Calculated properties

| Compound | Space group | Theory | Energy above the convex hull [meV per atom] | Atomisation energy per atom [eV/atom] | Mass density [g/cm^3] | Energy of formation including the spin-orbit interaction [eV/atom] |
|---|---|---|---|---|---|---|
| monoclinic sodium neptunium titanium sulfide (Na2NpTiS4) | P2/m, monoclinic | r²SCAN | 45 | 4.59 | 4.52 | -1.708 |